{"compound": "orthorhombic Ag1 Cl3 Na2", "space_group": "Immm, orthorhombic", "method": "HSE06", "longest distance from Cl to its first shell of neighbours [Å]": 2.836}